Simulation summary

Calculations on MoRh2Zn (P4/mmm) with optB86b-vdW yield a cell volume V (4 atoms) of 56.10 Å³ and a volume per atom of 14.03 Å³.

Calculations on rorisite (CaFCl) (P4/nmm) with PBEsol yield a unit cell volume of 99.86 Å³, a number of atoms in the cell of 6 and a volume per atom of 16.64 Å³.

Calculations on VCu7 (Fm-3m) with PET-OMat-S (machine-learned potential) yield a cell volume (Z = 4) of 395.0 Å³ and a volume per atom of 12.34 Å³.

With HISS, we obtain for LiTaIrAl (F-43m) a cell volume of 226.4 Å³ and a number of formula units Z of 4.

Calculations on Ba2HgCdTe4 (I-42m) with HSE06 yield a cell volume V (16 atoms) of 537.1 Å³.

Calculations on TiRuCu4 (F-43m) with r2SCAN+rVV10 yield a volume of the conventional unit cell (24 atoms) of 297.6 Å³.

Calculations on Lu7ZrNiCuGe6 (P-1) with r2SCAN yield a unit cell volume (32 atoms) of 654.4 Å³.

Calculations on WTiV2O8 (P2/m) with PBE yield a unit cell volume (12 atoms) of 127.9 Å³.